As1 Cs1 Ga2 O9 Rb1 Ta1 [P21] by DFT (r2SCAN) => bulk modulus B_0 63 GPa
Ca1 Mg4 O6 Sr1 [C2/m] by SevenNet-l3i5 (machine-learned potential) => bulk modulus B_0 112 GPa
Pt1 Si2 Y3 Zn3 [P-62m] by DFT (r2SCAN) => bulk modulus B_0 94 GPa
As1 Ga3 Se2 Te1 [Cm] by r2SCAN+rVV10 => bulk modulus B_0 45 GPa
ordered Hf0.25Ti0.75 [Cmcm] by DFT (r2SCAN) => bulk modulus B_0 114 GPa
Th3Ga2S2 [R-3m] by DFT (r2SCAN) => bulk modulus B_0 110 GPa
rocksalt SnTe [Fm-3m] by PBEsol, Reuss's bound at 300 K, on the crystal relaxed again in that => bulk modulus B_0 44 GPa; vs measured: bulk modulus 44.7 GPa (cubic, single crystal, 150 K, from single-crystal elastic constants)
Co1 Ga1 Ge2 Ni1 [P3m1] by DFT (PBEsol) => bulk modulus B_0 145 GPa
C5 Nb2 Ta2 W1 [P3m1] by PET-OMat-S (machine-learned potential) => bulk modulus B_0 292 GPa
C3 Hf1 Nb1 Ta2 [R3m] by PET-OMat-S (machine-learned potential) => bulk modulus B_0 231 GPa
Au1 H2 Na1 [R-3m] by DFT (r2SCAN) => bulk modulus B_0 23 GPa
Ca2 Ga2 Sn1 [Cmmm] by DFT (r2SCAN) => bulk modulus B_0 44 GPa
Ba1 O7 Sr2 Ti2 [I4/mmm] by DFT (r2SCAN) => bulk modulus B_0 150 GPa
Cs2W3O9(TeO3) [P63] by DFT (r2SCAN) => bulk modulus B_0 58 GPa
TiTa5C6 [C2/m] by DFT (r2SCAN) => bulk modulus B_0 327 GPa
B6 Co2 Dy5 [R-3m] by DFT (r2SCAN) => bulk modulus B_0 106 GPa
Au5 K3 Tl1 [Imma] by DFT (r2SCAN) => bulk modulus B_0 43 GPa
C3H4LiN7O [P-1] by r2SCAN+rVV10 => bulk modulus B_0 33 GPa
Ga4SnSb2Te [I-42m] by r2SCAN+rVV10 => bulk modulus B_0 51 GPa
Ag9 Ga2 Sn1 [P4/mmm] by DFT (r2SCAN) => bulk modulus B_0 94 GPa
Ba11SnSiAs8 [Iba2] by r2SCAN+rVV10 => bulk modulus B_0 27 GPa
Al5 Cu1 Mn4 [P4/mmm] by DFT (r2SCAN) => bulk modulus B_0 104 GPa
Ga1 Pt1 U1 [P-62m] by DFT (r2SCAN) => bulk modulus B_0 126 GPa
Co2 Fe3 Rh3 [R-3m] by DFT (r2SCAN) => bulk modulus B_0 211 GPa